La3Sn4 (Cmcm) | r2SCAN | color coordinate L*: 77 | redness (a*): 0.00 | CIELAB b*: 3 | chroma C*: 3
tetragonal Y2MgSn2 (P4/mbm) | r2SCAN | color coordinate L*: 76 | redness (a*): 1 | CIELAB b*: 2 | chroma C*: 2
orthorhombic YIrAl4 (Cmcm) | r2SCAN | color coordinate L*: 80 | redness (a*): 2 | CIELAB b*: 2 | chroma C*: 3
hexagonal AgNi2AuO4 (P-6m2) | r2SCAN+U | color coordinate L*: 50 | redness (a*): 14 | CIELAB b*: -4 | chroma C*: 15
YRuAl4 (Pmma) | r2SCAN | color coordinate L*: 78 | redness (a*): 1 | CIELAB b*: 7 | chroma C*: 7
orthorhombic La3Mg2Ag3In (Amm2) | r2SCAN | color coordinate L*: 82 | redness (a*): -1 | CIELAB b*: 6 | chroma C*: 6
PrPt (Cmcm) | r2SCAN | color coordinate L*: 74 | redness (a*): -1 | CIELAB b*: -4 | chroma C*: 4
hexagonal Mg14CuBi (P-6m2) | r2SCAN | color coordinate L*: 94 | redness (a*): 0.00 | CIELAB b*: 0.00 | chroma C*: 0.00
LaCu2Zn4 (I4/mmm) | r2SCAN | color coordinate L*: 82 | redness (a*): 0.00 | CIELAB b*: -5 | chroma C*: 5
trigonal K3Ag2PdCl9 (P-3m1) | r2SCAN+rVV10 | color coordinate L*: 64 | redness (a*): 2 | CIELAB b*: 32 | chroma C*: 32
CaBe2Ge2-type ThNi2P2 | r2SCAN | color coordinate L*: 76 | redness (a*): 0.00 | CIELAB b*: 6 | chroma C*: 6
triclinic Zn3Sn (P-1) | r2SCAN | color coordinate L*: 91 | redness (a*): 0.00 | CIELAB b*: -2 | chroma C*: 2
orthorhombic TiCuZnGa (Pmmm) | r2SCAN | color coordinate L*: 70 | redness (a*): 1 | CIELAB b*: 3 | chroma C*: 3
Sc4In3Sn (Pmm2) | r2SCAN | color coordinate L*: 73 | redness (a*): -1 | CIELAB b*: 8 | chroma C*: 8
orthorhombic Y4InGe3 (Pmm2) | r2SCAN | color coordinate L*: 71 | redness (a*): 0.00 | CIELAB b*: -2 | chroma C*: 2
AuGeTe (Pca21) | r2SCAN | color coordinate L*: 80 | redness (a*): 2 | CIELAB b*: 1 | chroma C*: 3
tetragonal SrRh2SiAs (I4mm) | r2SCAN | color coordinate L*: 74 | redness (a*): 2 | CIELAB b*: 3 | chroma C*: 4
orthorhombic NiRh3Ga4 (Fmmm) | r2SCAN | color coordinate L*: 73 | redness (a*): 1 | CIELAB b*: 1 | chroma C*: 1
orthorhombic Y2RuSn2 (Ibam) | r2SCAN | color coordinate L*: 73 | redness (a*): 2 | CIELAB b*: 3 | chroma C*: 3
Nb6RuIr5 (C2/m) | r2SCAN | color coordinate L*: 81 | redness (a*): -2 | CIELAB b*: -3 | chroma C*: 4
trigonal Mg10In6Ga (P-31m) | r2SCAN | color coordinate L*: 92 | redness (a*): 1 | CIELAB b*: 1 | chroma C*: 1
PdCuAu14 (P4/mmm) | r2SCAN | color coordinate L*: 81 | redness (a*): 5 | CIELAB b*: 9 | chroma C*: 11
rhombohedral Sc4Pd2Ag (R-3m) | r2SCAN | color coordinate L*: 72 | redness (a*): 3 | CIELAB b*: 17 | chroma C*: 17
Mg2In2Bi (P-1) | r2SCAN+rVV10 | color coordinate L*: 90 | redness (a*): 0.00 | CIELAB b*: -2 | chroma C*: 2
orthorhombic Pr2Zn5Pb (Cmcm) | r2SCAN | color coordinate L*: 77 | redness (a*): -1 | CIELAB b*: -5 | chroma C*: 5
rhombohedral P | r2SCAN+rVV10 | color coordinate L*: 82 | redness (a*): 0.00 | CIELAB b*: 1 | chroma C*: 1
Zr5Ru4Rh (P4/mmm) | r2SCAN | color coordinate L*: 75 | redness (a*): 3 | CIELAB b*: 2 | chroma C*: 3
Nb2NiSe5 (Cmcm) | r2SCAN+rVV10 | color coordinate L*: 69 | redness (a*): 2 | CIELAB b*: 2 | chroma C*: 2
hexagonal Hf6RuGa2 (P-62m) | r2SCAN | color coordinate L*: 74 | redness (a*): 1 | CIELAB b*: -3 | chroma C*: 3
LaRh3B2 (P6/mmm) | r2SCAN | color coordinate L*: 75 | redness (a*): 6 | CIELAB b*: 5 | chroma C*: 8
orthorhombic Y2PtB10 (Pbam) | r2SCAN | color coordinate L*: 68 | redness (a*): -2 | CIELAB b*: 2 | chroma C*: 3
tetragonal Ca3YZn4 (P4/mmm) | r2SCAN | color coordinate L*: 75 | redness (a*): 2 | CIELAB b*: -6 | chroma C*: 6